DFT results

| crystal | space group | system | functional | result |
|---|---|---|---|---|
| C₂₄H₁₆ | P2₁ | at 4 GPa | rVV10 | lowest optical phonon at the zone centre (negative if imaginary) 38.19 cm⁻¹ |
| C₂₁H₂₁ClO₃Sn | R3 | Mössbauer hyperfine parameters of 119Sn | r²SCAN+rVV10 | isomer shift against CaSnO3 or SnO2 (Sn) 1.34 mm/s; quadrupole splitting (Sn) -2.88 mm/s; field gradient Vzz (Sn) 34.7 ×10²¹ V/m²; field gradient's asymmetry (Sn) 0.00 |